DFT results

Within r2SCAN meta-GGA, CuZnGa₆ (C2/m) is found to have an E_form of 0.03 eV atom⁻¹.
SrTi₂N₃ (Immm) was studied in DFT (PBEsol), where its E_form equals -1.60 eV atom⁻¹.
Within vdW-DF3-opt2, Cr₅Ge₃ (I4/mcm) is found to have an E_form of 0.02 eV atom⁻¹.
Ag4MnO3S (P1) was studied in r2SCAN+rVV10, where its E_form equals -0.89 eV atom⁻¹.
pyrochlore Sn₂Ta₂O₇ was studied in r2SCAN+rVV10, where its E_form equals -2.42 eV atom⁻¹.
NiMgGa (Amm2) was studied in r2SCAN meta-GGA, where its E_form equals -0.24 eV atom⁻¹.
La₂ZrSe₅ (Pnma) was studied in r2SCAN+rVV10, where its E_form equals -2.10 eV atom⁻¹.
Within r2SCAN+rVV10, AlGeBi (Pmm2) is found to have an E_form of 0.08 eV atom⁻¹.
Within r2SCAN meta-GGA, Zr₂Mn₃Ga (P6₃/mmc) is found to have an E_form of -0.32 eV atom⁻¹.
Within r2SCAN meta-GGA, Mn₃Al₄Cr₂O₁₂ (I4₁/amd) is found to have an E_form of -2.74 eV atom⁻¹.
La₂CuAu₃ (Fmmm) was studied in r2SCAN meta-GGA, where its E_form equals -0.75 eV atom⁻¹.
BaNiCl₅ (Immm) was studied in r2SCAN+U+rVV10, where its E_form equals -1.60 eV atom⁻¹.